First-principles data

[r2SCAN] In2CuLiTe4 (space group #121): volume = 31.6 Å3/atom
[r2SCAN] WPd2Pt (space group P4mm): free-carrier plasma energy without interband screening = 6.56 eV, smallest eigenvalue of the unscreened plasma frequency tensor = 5.17 eV, −ε′/ε″ (633 nm) = 0.21, α_s (opaque sample) = 31 %, daylight transmittance of a 10 nm film = 15 %, spectral width of the hyperbolic regime = 0.00 eV